Calculated properties

AmSi2 [#141]
functional: r2SCAN
bare intraband plasma frequency ħω_p: 2.29 eV
lowest unscreened intraband plasma energy over electric-field directions: 1.95 eV
lowest-energy plasmon: 15.72 eV
solar energy absorption of an opaque layer: 44 %
light transmittance τ_v of a 10 nm layer: 22 %
hyperbolic bandwidth: 0.00 eV

Zr10MoBi5 [#97]
functional: r2SCAN
bare intraband plasma frequency ħω_p: 2.20 eV
lowest unscreened intraband plasma energy over electric-field directions: 1.51 eV
lowest-energy plasmon: 17.25 eV
solar energy absorption of an opaque layer: 46 %
light transmittance τ_v of a 10 nm layer: 27 %
hyperbolic bandwidth: 0.00 eV

Nb4GeC2N [P-6m2]
functional: r2SCAN
bare intraband plasma frequency ħω_p: 5.17 eV
lowest unscreened intraband plasma energy over electric-field directions: 3.63 eV
lowest-energy plasmon: 22.32 eV
solar energy absorption of an opaque layer: 40 %
light transmittance τ_v of a 10 nm layer: 24 %
hyperbolic bandwidth: 0.00 eV

Ta5Nb6Pd [#71]
functional: r2SCAN
bare intraband plasma frequency ħω_p: 5.59 eV
lowest unscreened intraband plasma energy over electric-field directions: 5.00 eV
lowest-energy plasmon: 13.90 eV
LSPR quality factor −ε′/ε″ (λ = 633 nm): 0.36
solar energy absorption of an opaque layer: 31 %
light transmittance τ_v of a 10 nm layer: 20 %